DFT results

1. Li2MgCdAs2 (P-4m2, no. 115): LAK unit cell volume (6 atoms) 124.6 Å³